formula & space group & functional & result \\
\hline
In2MoO6 & Pbcn & r2SCAN+rVV10 & cell volume V 431.3 Å³; number of atoms in the cell 36; volume per atom 11.98 Å³ \\
Cu$_{2}$MnZrSe$_{4}$ & Fmm2, No. 42 & optPBE-vdW & cell volume V (Z = 4) 779.4 Å³ \\
YPdP & P63/mmc & PBEsol & cell volume V 109.6 Å³; number of formula units Z 2; volume per atom 18.27 Å³ \\
Pd$_{12}$Cu$_{5}$Au & C2/m, No. 12 & r2SCAN & cell volume V (Z = 2) 512.6 Å³ \\
AuCa$_{2}$N & Cmcm, no. 63 & PBEsol & cell volume V (16 atoms) 306.8 Å³ \\
Sc$_{3}$BTl & Pm$\bar{3}$m, No. 221 & r2SCAN & cell volume V (5 atoms) 102.5 Å³ \\
WNbSi4 & I41/amd & PBEsol & cell volume V 332.6 Å³; number of formula units Z 4 \\
rhombohedral LiNbO$_{3}$ & R3c, No. 161 & AM05 & cell volume V (hexagonal axes) 321.0 Å³; number of formula units Z 6 \\